crystal, space group, method, me* [m₀]
C4H12BN, P-1, r2SCAN+rVV10, 1.50
CuPt-ordered Ga2PAs, R3m, PBEsol+SOC, 0.08
monoclinic LaZrTa3O11 (lanthanum zirconium tantalum oxide), C2, r²SCAN, 6.60
Sc2PdPtSb2, Pm, r²SCAN, 1.00